DFT results

- Sn2GeS4 (space group P21/m): r2SCAN+rVV10 band-gap shift per unit pressure -139 meV/GPa, theoretical volumetric deformation potential of the energy gap 2.93 eV, K 21.1 GPa
- Ag$_{3}$F$_{7}$Ni$_{2}$ (space group I4/mmm): r2SCAN+U band-gap shift per unit pressure -3.5 meV/GPa, theoretical volumetric deformation potential of the energy gap 0.31 eV, theoretical derivative of the smallest direct gap with respect to ln V 0.15 eV, d ln μ/d ln V of the magnetic moment μ 0.05, K 90.8 GPa